Calculated properties

Calculations on interstitial Ca in amorphous Al2O3 with HSE06 hybrid DFT (remark: this method failed its lab check; a learned potential made the glass; the carrier often lies away from the defect) yield a standard deviation over sites of the transition level above valence band (+2/+1) of 0.37 eV and a standard deviation over sites of the transition level above valence band (+2/0) of 0.32 eV.